RhNiCo2 (space group Pmma, No. 51)
functional: r2SCAN + spin-orbit coupling
Ni orbital magnetic moment (spin quantization axis along b): 0.057 μB
orbital contribution to the Ni magnetic moment with spins oriented along the a axis: 0.053 μB

smithsonite (ZnCO3) (space group R-3c, No. 167), interstitial Li
functional: r2SCAN with HSE06 band edges
remark: further charges may be stable
(0/1+) charge transition level above the VBM: 4.48 eV
donor ionization energy (0/1+): 1.34 eV

AlFeCuO4 (space group C2221, No. 20)
functional: r2SCAN+U
electron DOS effective mass: 15 m₀
effective density of states in the conduction band at room temperature: 1.5e+21 cm^-3
E(next same-spin CB) − E(lowest CB): 0.01 eV
effective mass (holes): 6.2 m₀
density of states effective mass of holes: 5.9 m₀
VB effective density of states at room temperature: 3.6e+20 cm^-3

diamond (C), positive charge carriers (holes)
functional: r2SCAN + spin-orbit coupling
Seebeck coefficient (1e+18 cm⁻³ doping, 600 K): 614 uV/K
Seebeck coefficient (1e+19 cm⁻³ doping, 600 K): 416 uV/K
Seebeck coefficient (1e+20 cm⁻³ doping, 600 K): 224 uV/K
Seebeck coefficient (1e+21 cm⁻³ doping, 600 K): 74 uV/K

CdRb2SiS4 (space group Fddd, No. 70)
functional: r2SCAN+rVV10
average net Bader charge per Rb atom: 0.85 e
average net Bader charge per Cd atom: 0.83 e
average net Bader charge per Si atom: 2.67 e
average net Bader charge per S atom: -1.30 e

Cu8In3Sn (space group R3m)
functional: PET-MAD-S 1.6 (machine-learned potential)
lowest Γ-point phonon frequency excluding acoustic modes (imaginary reported as negative): 46.76 1/cm

CoMg5 (space group C2/m, No. 12)
functional: r2SCAN
magnetic moment per atom: 0.00 μ_B/atom

SrAu2SiS3Se (space group P1)
functional: rev-vdW-DF2
harmonic average of the effective mass of holes over crystal directions: 0.426 m₀

Cu2Mn3VP6O24 (space group P1, No. 1)
functional: r2SCAN+U
3d-projected electron count per Cu site in the occupied bands: 9.2
occupied Cu 3d band centre relative to the VBM: -4.28 eV
3d-projected electron count per Mn site in the occupied bands: 4.8
occupied Mn 3d band centre relative to the VBM: -4.13 eV
3d-projected electron count per V site in the occupied bands: 2.9
occupied V 3d band centre relative to the VBM: -3.64 eV

RuFeTa2As2 (space group Pm, No. 6)
functional: r2SCAN
E_hull: 46 meV/atom
atomization energy per atom: 5.86 eV per atom
ρ_calc: 11.37 g/cm^3
formation energy E_f calculated with spin–orbit coupling (SOC): -0.424 eV per atom

InAuS2 (space group P63/mmc, No. 194)
functional: r2SCAN + spin-orbit coupling
remark: The undoped crystal's own electrons and holes change the coefficient by 10 μV/K or more up to 10¹⁸ per cm³ at 900 K, and the second set's often at heavier doping and lower temperature too. Those values hang on the gap, and on giving electrons and holes the same relaxation time. r2SCAN usually makes a gap too narrow. HSE06 gives these bands a gap of 1.82 eV
intrinsic thermopower at 900 K with a scattering rate proportional to the density of states: -656 uV/K

AlPdGd (space group Pnma, No. 62)
functional: r2SCAN
ΔHf: -0.86 eV per atom